Calculated properties

When Ga4AuIr3Sr2 (space group P-4m2) is calculated with r²SCAN, the mean Bader basin volume V_Bader of Sr is 17.5 Å³, the mean Bader basin volume V_Bader of Ir is 25.9 Å³, the mean Bader basin volume V_Bader of Au is 23.0 Å³ and the mean Bader basin volume V_Bader of Ga is 14.7 Å³.
We ran r²SCAN on Na2Si3O7 (disodium trisilicate) (space group C2/c) and found that its mean Bader basin volume V_Bader of Na is 8.3 Å³, its mean Bader basin volume V_Bader of Si is 2.7 Å³ and its mean Bader basin volume V_Bader of O is 13.9 Å³.
We ran r²SCAN on BeMgSi2P4 (space group I-4) and found that its mean Bader basin volume V_Bader of Mg is 6.3 Å³, its mean Bader basin volume V_Bader of Be is 2.5 Å³, its mean Bader basin volume V_Bader of Si is 9.0 Å³ and its mean Bader basin volume V_Bader of P is 30.8 Å³.
We ran r²SCAN on ZrPdCuAl (space group P-6m2) and found that its mean Bader basin volume V_Bader of Zr is 14.2 Å³, its mean Bader basin volume V_Bader of Pd is 23.5 Å³, its mean Bader basin volume V_Bader of Cu is 17.7 Å³ and its mean Bader basin volume V_Bader of Al is 9.7 Å³.
When Mn12Hf2P7 (space group P-6) is calculated with r²SCAN, the mean Bader basin volume V_Bader of Hf is 13.2 Å³, the mean Bader basin volume V_Bader of Mn is 10.6 Å³ and the mean Bader basin volume V_Bader of P is 16.5 Å³.
We ran r²SCAN on Ga2In3Co2Zr4 (space group P2/m) and found that its mean Bader basin volume V_Bader of Zr is 15.4 Å³, its mean Bader basin volume V_Bader of Co is 16.6 Å³, its mean Bader basin volume V_Bader of In is 24.6 Å³ and its mean Bader basin volume V_Bader of Ga is 20.9 Å³.
We ran r²SCAN+rVV10 on IrMnSb6 (space group C2/m) and found that its mean Bader basin volume V_Bader of Mn is 13.6 Å³, its mean Bader basin volume V_Bader of Ir is 22.8 Å³ and its mean Bader basin volume V_Bader of Sb is 27.9 Å³.
We ran r²SCAN on SnAg4F10 (space group I4/m) and found that its mean Bader basin volume V_Bader of Ag is 16.4 Å³, its mean Bader basin volume V_Bader of Sn is 9.4 Å³ and its mean Bader basin volume V_Bader of F is 12.4 Å³.
We ran r²SCAN+rVV10 on Y6SbTe3Se2 (space group C2/m) and found that its mean Bader basin volume V_Bader of Y is 16.9 Å³, its mean Bader basin volume V_Bader of Sb is 40.0 Å³, its mean Bader basin volume V_Bader of Te is 40.5 Å³ and its mean Bader basin volume V_Bader of Se is 32.4 Å³.
When CeNaCs2F6 (space group Fm-3m) is calculated with r²SCAN+U, the mean Bader basin volume V_Bader of Cs is 34.1 Å³, the mean Bader basin volume V_Bader of Na is 8.1 Å³, the mean Bader basin volume V_Bader of Ce is 17.5 Å³ and the mean Bader basin volume V_Bader of F is 16.9 Å³.
When ordered RhIn0.75Ga0.25 (space group P4/mmm) is calculated with r²SCAN, the mean Bader basin volume V_Bader of Rh is 17.5 Å³, the mean Bader basin volume V_Bader of In is 14.8 Å³ and the mean Bader basin volume V_Bader of Ga is 11.2 Å³.
We ran r²SCAN+rVV10 on C10H5Ag2N3O4 (space group Cc) and found that its mean Bader basin volume V_Bader of Ag is 22.6 Å³, its mean Bader basin volume V_Bader of C is 8.2 Å³, its mean Bader basin volume V_Bader of O is 15.6 Å³, its mean Bader basin volume V_Bader of N is 12.7 Å³ and its mean Bader basin volume V_Bader of H is 5.0 Å³.
We ran r²SCAN+rVV10 on HgSrKI5 (space group C2/c) and found that its mean Bader basin volume V_Bader of K is 25.0 Å³, its mean Bader basin volume V_Bader of Sr is 20.6 Å³, its mean Bader basin volume V_Bader of Hg is 28.4 Å³ and its mean Bader basin volume V_Bader of I is 56.2 Å³.
When Au2KO4 (space group I41/a) is calculated with r²SCAN, the mean Bader basin volume V_Bader of K is 18.8 Å³, the mean Bader basin volume V_Bader of Au is 17.1 Å³ and the mean Bader basin volume V_Bader of O is 13.6 Å³.
When Hf3NbS8 (space group R-3m) is calculated with r²SCAN+rVV10, the mean Bader basin volume V_Bader of Hf is 12.0 Å³, the mean Bader basin volume V_Bader of Nb is 12.4 Å³ and the mean Bader basin volume V_Bader of S is 27.1 Å³.
When CuLiO (space group I4/mmm) is calculated with r²SCAN, the mean Bader basin volume V_Bader of Li is 3.0 Å³, the mean Bader basin volume V_Bader of Cu is 17.3 Å³ and the mean Bader basin volume V_Bader of O is 13.4 Å³.